First-principles data

Q: What does r2SCAN+rVV10 give for Ge₂SiP₄ (I-42m)?
A: The volume of the conventional unit cell (Z = 2) is 278.0 Å³.